[DFT-LDA] CoGe2In3Sc3 (10-10) [P-62m], d_slab = 18.2 Å: density of states within about 0.2 eV of the Fermi level = 0.422 states/eV per atom
[BEEF-vdW] AlBa3GaSn2 [Imm2]: density of states within about 0.2 eV of the Fermi level = 0.364 states/eV per atom
[GW (G0W0 from PBE)] MoV [Pm-3m]: density of states within about 0.2 eV of the Fermi level = 0.863 states/eV per atom, mean Fermi velocity = 5.442 10⁵ m/s
[r2SCAN-L] Pd3S [Cmcm]: density of states within about 0.2 eV of the Fermi level = 0.386 states/eV per atom
[r2SCAN meta-GGA] Ge2PdYZn [I-4m2]: density of states within about 0.2 eV of the Fermi level = 0.197 states/eV per atom, Drude plasma energy (mean over directions) = 4.334 eV, Drude plasma energy (in the basal plane) = 4.545 eV, Drude plasma energy (along c) = 3.878 eV, resistivity times mean free path, ρλ (mean over directions) = 21.75 10⁻¹⁶ Ω m², resistivity times mean free path, ρλ (in the basal plane) = 20.71 10⁻¹⁶ Ω m²
[DFT (PBEsol)] CuRh2V [Fm-3m], same cell size and shape as Rh2CuPb (remark: doubtful: the average over energy may be far from the value at the Fermi level itself, and can even change the other way): density of states within about 0.2 eV of the Fermi level = 0.622 states/eV per atom
[HSE03] Y2W [I4/mmm]: density of states within about 0.2 eV of the Fermi level = 1.303 states/eV per atom, mean Fermi velocity = 3.598 10⁵ m/s
[DFT-LDA] ZrC [P6/mmm]: density of states within about 0.2 eV of the Fermi level = 0.483 states/eV per atom
[mBEEF] ReRh5Ni2 [I4/mmm], at 8 GPa: density of states within about 0.2 eV of the Fermi level = 0.904 states/eV per atom, spin polarisation near the Fermi level = -19.98 %, largest spin moment on one atom = 0.735 μB
[HSEsol] CO2Zr6, (10-10) surface slab, about 15 Å thick, orientation given in the ordered crystal's axes, with nitrogen in place of the outermost oxygen: density of states within about 0.2 eV of the Fermi level = 0.522 states/eV per atom
[LDA+SOC] Ti3NbRu3Co [P4mm]: density of states within about 0.2 eV of the Fermi level = 0.721 states/eV per atom, largest spin moment on one atom = 0.832 μB, largest orbital moment on one atom, in size = 0.048 μB
[HISS+SOC] NbSiTi (10-10) [P-62m], d_slab = 11.7 Å: density of states within about 0.2 eV of the Fermi level = 0.506 states/eV per atom
[rSCAN] CsCl-type cobalt monosilicide (remark: doubtful: the average over energy may be far from the value at the Fermi level itself, and can even change the other way): density of states within about 0.2 eV of the Fermi level = 0.459 states/eV per atom, mean Fermi velocity = 3.079 10⁵ m/s, spin polarisation near the Fermi level = -58.92 %
[DFT (PBEsol)] CNb2Sb MAX phase: density of states within about 0.2 eV of the Fermi level = 0.559 states/eV per atom, shear modulus (Hill average) = 81.21 GPa, Young's modulus (Hill average) = 213.2 GPa, elastic constant C11 = 267.3 GPa, elastic constant C12 = 132.2 GPa, elastic constant C13 = 157.1 GPa
[DFT (PBEsol)] PtCo3 [Pm-3m], on the lattice of PtCu3: density of states within about 0.2 eV of the Fermi level = 1.237 states/eV per atom, mean Fermi velocity = 3.181 10⁵ m/s, spin polarisation near the Fermi level = -71.55 %, largest spin moment on one atom = 1.792 μB
[MGGAC] Cu2MgY [P63/mmc], at 20 GPa: density of states within about 0.2 eV of the Fermi level = 0.672 states/eV per atom
[DFT-LDA] TiPd2 [I4/mmm], +3% uniaxial strain along [100]: density of states within about 0.2 eV of the Fermi level = 0.556 states/eV per atom, mean Fermi velocity = 3.715 10⁵ m/s, uniaxial stress, positive in tension = -2.723 GPa
[DFT-LDA] AgCu5 [P4/mmm], +0.75% [110] uniaxial strain: density of states within about 0.2 eV of the Fermi level = 0.289 states/eV per atom, energy relative to the unstrained cell = 0.228 meV/atom, uniaxial stress, positive in tension = 0.829 GPa
[r2SCAN meta-GGA] AlRu5W2 [Amm2]: density of states within about 0.2 eV of the Fermi level = 0.750 states/eV per atom, shear modulus (Hill average) = 99.16 GPa, Young's modulus (Hill average) = 267.9 GPa, Poisson's ratio (Hill average) = 0.351, longitudinal speed of sound in a polycrystal = 5.713 km/s, transverse speed of sound in a polycrystal = 2.739 km/s
[r2SCAN+SOC] Cu4InMg3 [I4/mmm]: density of states within about 0.2 eV of the Fermi level = 0.223 states/eV per atom
[HSE06+D3(BJ)] CSe2TaV [P3m1]: density of states within about 0.2 eV of the Fermi level = 0.165 states/eV per atom, shear modulus (Hill average) = 78.29 GPa, Young's modulus (Hill average) = 185.4 GPa, elastic constant C11 = 311.8 GPa, elastic constant C12 = 54.90 GPa, elastic constant C13 = 28.21 GPa
[DFT (PBEsol)] AlMg2Pd2 [Immm], +1.5% [001] uniaxial strain: density of states within about 0.2 eV of the Fermi level = 0.380 states/eV per atom, energy relative to the unstrained cell = 0.947 meV/atom, uniaxial stress, positive in tension = 1.242 GPa
[HISS] C2OTi3 (010) [C2/m], d_slab = 13.6 Å: density of states within about 0.2 eV of the Fermi level = 0.266 states/eV per atom
[DFT (PBEsol)] SiTiZr [I4/mmm]: density of states within about 0.2 eV of the Fermi level = 0.874 states/eV per atom, shear modulus (Hill average) = 69.80 GPa, Young's modulus (Hill average) = 179.8 GPa, elastic constant C11 = 187.8 GPa, elastic constant C12 = 141.8 GPa, elastic constant C13 = 78.28 GPa